r2SCAN predicts that rhombohedral NbAgO3 (R3c) has a conventional cell volume (hexagonal axes) of 368.1 Å³, a number of atoms in the cell of 30 and a volume per atom of 12.27 Å³.